* ZnAl2SiO6 in C2/c: r2SCAN Cv (T = 50 K) 25 J/(mol K), Cv (T = 100 K) 64 J/(mol K), Cv (T = 200 K) 125 J/(mol K), Cv (T = 298 K) 164 J/(mol K), Cv (T = 600 K) 217 J/(mol K), Cv (T = 1000 K) 236 J/(mol K)
* Be2TeSe in I-42d: r2SCAN Cv (T = 50 K) 19.2 J/(mol K), Cv (T = 100 K) 40.4 J/(mol K), Cv (T = 200 K) 67.2 J/(mol K), Cv (T = 298 K) 81.2 J/(mol K), Cv (T = 600 K) 94.4 J/(mol K), Cv (T = 1000 K) 97.6 J/(mol K)
* tetragonal strontium molybdate (SrMoO4): r2SCAN Cv (T = 50 K) 24.6 J/(mol K), Cv (T = 100 K) 58.8 J/(mol K), Cv (T = 200 K) 95.4 J/(mol K), Cv (T = 298 K) 114.0 J/(mol K), Cv (T = 600 K) 136.8 J/(mol K), Cv (T = 1000 K) 144.6 J/(mol K) [observed: heat capacity 27.982 cal/(mol K) (298 K)]
* Ba2CuF6 in Cmce: r2SCAN Cv (T = 50 K) 57.6 J/(mol K), Cv (T = 100 K) 122.4 J/(mol K), Cv (T = 200 K) 180.9 J/(mol K), Cv (T = 298 K) 201.6 J/(mol K), Cv (T = 600 K) 218.7 J/(mol K), Cv (T = 1000 K) 222.3 J/(mol K)
* ThCu2 in P6/mmm: r2SCAN Cv (T = 50 K) 34.2 J/(mol K), Cv (T = 100 K) 58.2 J/(mol K), Cv (T = 200 K) 69.9 J/(mol K), Cv (T = 298 K) 72.6 J/(mol K), Cv (T = 600 K) 74.4 J/(mol K), Cv (T = 1000 K) 74.7 J/(mol K)
* LuCoGa5 in P4/mmm: r2SCAN Cv (T = 50 K) 54.6 J/(mol K), Cv (T = 100 K) 116.9 J/(mol K), Cv (T = 200 K) 156.1 J/(mol K), Cv (T = 298 K) 165.9 J/(mol K), Cv (T = 600 K) 172.2 J/(mol K), Cv (T = 1000 K) 173.6 J/(mol K)
* MgHfN2 in I41/amd: r2SCAN Cv (T = 50 K) 9.6 J/(mol K), Cv (T = 100 K) 27.6 J/(mol K), Cv (T = 200 K) 58.4 J/(mol K), Cv (T = 298 K) 75.6 J/(mol K), Cv (T = 600 K) 92.4 J/(mol K), Cv (T = 1000 K) 96.8 J/(mol K)
* Rb2PoSe4 in C2/m: r2SCAN+rVV10 Cv (T = 50 K) 98.0 J/(mol K), Cv (T = 100 K) 143.5 J/(mol K), Cv (T = 200 K) 165.2 J/(mol K), Cv (T = 298 K) 170.1 J/(mol K), Cv (T = 600 K) 173.6 J/(mol K), Cv (T = 1000 K) 174.3 J/(mol K)